Li2PuSnBr8 (P-1) was studied in r2SCAN+rVV10, where its nearest-neighbour bond length d(Li–Br) equals 2.49 Å, its nearest-neighbour bond length d(Pu–Br) equals 2.73 Å and its nearest-neighbour bond length d(Sn–Br) equals 2.90 Å.